{"formula": "NdBi3O4Br4", "sg": "Amm2", "xc": "DFT-HSE06", "remark": "4f levels left out", "calculated least direct gap [eV]": 3.29}